Computed values

## Ba3Au2 (P4/mbm)
a learned potential, harmonic, on a structure that the potential relaxed and DFT didn't results
edge ratio ν_high/ν_low of the lowest-lying vibrational band gap predicted by an ML potential (1 for a gapless spectrum): 1
zero-point energy from a machine-learned potential: 11.5 meV per atom
vibrational contribution to the entropy at T = 298 K (ML potential): 283.5 J/(mol K)

## wurtzite cadmium sulfide (CdS), under 3 GPa
PET-OMAD-S (machine-learned potential) results
min. optical phonon freq. at Γ (imag. as negative): 33.65 cm-1
α_V/3 (300 K): 0.846 ppm/°C
heat-capacity-weighted average of the mode Grüneisen parameters at 300 K: 0.116
heat capacity at 300 K under constant pressure: 45.86 J/(mol K)
entropy at 298.15 K: 72.52 J/(mol K)
lab value: CdS (P63mc) at ambient pressure: Grüneisen parameter = 0.61 (298 K), heat capacity = 48.7 J/(mol K) (298 K); CdS (hexagonal, P63mc) at ambient pressure: standard entropy = 68.22 J/(mol K) (298.16 K, adiabatic calorimetry); CdS (wurtzite, P63mc) at ambient pressure: linear thermal expansion coefficient = 4 10⁻⁶/K

## holmium nitride (HoN) (Fm-3m)
PBEsol, harmonic results
ω_upper/ω_lower for the first phonon band gap (PBEsol, 1 if none): 1
E_ZPE from PBEsol phonons: 51.0 meV per atom
harmonic lattice entropy at 298 K from PBEsol phonons: 49.0 J/(mol K)

## SrAgP (P6_3/mmc), element: Sr
PBEsol, harmonic results
ω_upper/ω_lower for the first phonon band gap (PBEsol, 1 if none): 1.21
E_ZPE from PBEsol phonons: 27.0 meV per atom
harmonic lattice entropy at 298 K from PBEsol phonons: 113.4 J/(mol K)
average Sr vibrational frequency (PBEsol): 110 cm-1
mean force constant of Sr (PBEsol): 67 N/m
single-axis r.m.s. vibration amplitude of strontium at 0 K calculated with the PBEsol functional: 0.0438 angstrom

## Tm2TeS2 (Immm)
PBEsol, harmonic, at constant volume results
constant-volume heat capacity at 298 K (PBEsol, harmonic approximation): 117.5 J/(mol K)

## Hf3AlN (Cmcm)
PET-OMAD, quasi-harmonic to first order, at constant pressure, on a structure that the potential relaxed and DFT didn't results
molar heat capacity C_p at 300 K using a machine-learning force field: 111.0 J/(mol K)
lab value: Hf3AlN (phase not stated): heat capacity = 124 J/(mol K) (ceramic, 298 K)

## Rb3KBr4 (Pm-3m)
DFT-PBEsol results
α_V/3 (300 K): 39.97 ppm/°C
heat-capacity-weighted average of the mode Grüneisen parameters at 300 K: 1.638
heat capacity at 300 K under constant pressure: 208.96 J/(mol K)
entropy at 298.15 K: 423.36 J/(mol K)

## GaB2P3 (P3m1)
PET-OMAD-S (machine-learned potential) results
min. optical phonon freq. at Γ (imag. as negative): 102.9 cm-1
α_V/3 (300 K): 3.442 ppm/°C
linear thermal expansivity normal to the c-axis at 300 K: 4.572 ppm/°C
linear thermal expansion coefficient parallel to the c axis at 300 K: 1.184 ppm/°C
heat-capacity-weighted average of the mode Grüneisen parameters at 300 K: 0.598
heat capacity at 300 K under constant pressure: 107.82 J/(mol K)

## Zr6RuSn2 (P-62m)
PBEsol, quasi-harmonic to first order, at constant pressure, with the electrons' part, if any results
isobaric heat capacity C_p at 300 K (PBEsol): 225.0 J/(mol K)

## K4ZnAsP (R3m)
DFT-PBEsol results
α_V/3 (300 K): 26.54 ppm/°C
linear thermal expansivity normal to the c-axis at 300 K: 33.90 ppm/°C
linear thermal expansion coefficient parallel to the c axis at 300 K: 11.81 ppm/°C
heat-capacity-weighted average of the mode Grüneisen parameters at 300 K: 1.191
heat capacity at 300 K under constant pressure: 173.18 J/(mol K)
entropy at 298.15 K: 302.19 J/(mol K)

## TlBiS2 (R-3m)
DFT-PBEsol results
min. optical phonon freq. at Γ (imag. as negative): 42.87 cm-1
α_V/3 (300 K): 19.38 ppm/°C
heat-capacity-weighted average of the mode Grüneisen parameters at 300 K: 1.807
heat capacity at 300 K under constant pressure: 99.36 J/(mol K)
entropy at 298.15 K: 179.08 J/(mol K)

## MgAg2In (Fm-3m)
DFT-PBEsol results
min. optical phonon freq. at Γ (imag. as negative): 86.29 cm-1
α_V/3 (300 K): 23.00 ppm/°C
heat-capacity-weighted average of the mode Grüneisen parameters at 300 K: 2.607
heat capacity at 300 K under constant pressure: 102.28 J/(mol K)
entropy at 298.15 K: 174.84 J/(mol K)

## ScAlGe (Cmcm), element: Ge
PBEsol, harmonic, at constant volume results
constant-volume heat capacity at 298 K (PBEsol, harmonic approximation): 68.7 J/(mol K)

## CsNi2Se2 (Cmmm), double counting: fixed, kelvin: 600
PBEsol+DMFT at 600 K with a fixed double counting results
magnetic-ion share of the DMFT DOS at the gap edge where that share is smaller (0 if gapless or if a wide band sets the gap): 0.0 %
electronic heat capacity coefficient by DMFT: 27.5 mJ/(mol K²)

## Nd2InGe2 (P4/mbm)
PBEsol, harmonic, at constant volume results
constant-volume heat capacity at 298 K (PBEsol, harmonic approximation): 121.0 J/(mol K)

## HfTa2Ge2 (P4/mbm), element: Ge
a learned potential, harmonic, on a structure that the potential relaxed and DFT didn't results
edge ratio ν_high/ν_low of the lowest-lying vibrational band gap predicted by an ML potential (1 for a gapless spectrum): 1.14
zero-point energy from a machine-learned potential: 30.9 meV per atom
vibrational contribution to the entropy at T = 298 K (ML potential): 166.0 J/(mol K)
Ge phonon band center (MLIP): 217 cm-1
√⟨u²⟩ per Cartesian direction for Ge at T = 298 K (machine-learned force field): 0.060 angstrom

## rock-salt cesium fluoride (CsF)
DFT-PBEsol results
α_V/3 (300 K): 35.15 ppm/°C
heat-capacity-weighted average of the mode Grüneisen parameters at 300 K: 1.790
heat capacity at 300 K under constant pressure: 51.36 J/(mol K)
entropy at 298.15 K: 92.56 J/(mol K)
lab value: linear thermal expansion coefficient = 33.6 10⁻⁶/K (NaCl structure, 250 K), Grüneisen parameter = 1.49 (NaCl structure, 298 K, thermal expansion data), heat capacity = 51.97 J/(mol K) (298 K), standard entropy = 92.8 J/(mol K) (298 K)

## Na4BrCl3 (Pm-3m)
PBEsol, harmonic results
ω_upper/ω_lower for the first phonon band gap (PBEsol, 1 if none): 1.05
E_ZPE from PBEsol phonons: 24.4 meV per atom
harmonic lattice entropy at 298 K from PBEsol phonons: 307.2 J/(mol K)

## La7Mo7O30 (R-3)
harmonic phonons (r²SCAN+U, with PBEsol+U's Born charges) results
r²SCAN+U mean phonon frequency ⟨ω⟩: 351 cm-1
maximum phonon frequency (r2SCAN+U): 877 cm-1
zero-point vibrational energy (ZPVE) calculated with r2SCAN+U: 65.2 meV per atom
vibrational heat capacity C_v at 298 K from r2SCAN+U harmonic phonons: 845 J/(mol K)

## Sr2NI (R-3m)
DFT-PBEsol results
entropy at 298.15 K: 148.24 J/(mol K)

## AgCaBr3 (R3c), temperature: 300
PET-OMAD, anharmonic (SCPH), at 300 K (on a structure that the potential relaxed and DFT didn't) results
MLIP-based SCPH volume V at T = 300 K: 29.02 Å3/atom
vibrational entropy at 300 K from SCPH with a machine-learning potential: 238.5 J/(mol K)

## chalcopyrite magnesium silicon arsenide (MgSiAs2) (I-42d)
PBEsol, harmonic results
ratio of top to bottom frequency of the first phononic bandgap calculated with PBEsol (set to 1 when there is no gap): 1.14
E_ZPE from PBEsol phonons: 41.1 meV per atom
harmonic lattice entropy at 298 K from PBEsol phonons: 118.4 J/(mol K)
constant-volume heat capacity at 298 K (PBEsol, harmonic approximation): 88.8 J/(mol K)

## Na2MgSnTe4 (I-42m), element: Na
PBEsol, harmonic results
ω_upper/ω_lower for the first phonon band gap (PBEsol, 1 if none): 1.17
E_ZPE from PBEsol phonons: 19.6 meV per atom
harmonic lattice entropy at 298 K from PBEsol phonons: 374.4 J/(mol K)
constant-volume heat capacity at 298 K (PBEsol, harmonic approximation): 193.6 J/(mol K)
average Na vibrational frequency (PBEsol): 92 cm-1
single-axis r.m.s. vibration amplitude of sodium at 298 K calculated with the PBEsol functional: 0.245 angstrom

## RhSi3As3 (Cm), element: Si
a learned potential, harmonic, on a structure that the potential relaxed and DFT didn't results
edge ratio ν_high/ν_low of the lowest-lying vibrational band gap predicted by an ML potential (1 for a gapless spectrum): 1.27
zero-point energy from a machine-learned potential: 49.0 meV per atom
vibrational contribution to the entropy at T = 298 K (ML potential): 167.3 J/(mol K)
Si phonon band center (MLIP): 347 cm-1
√⟨u²⟩ per Cartesian direction for Si at T = 298 K (machine-learned force field): 0.072 angstrom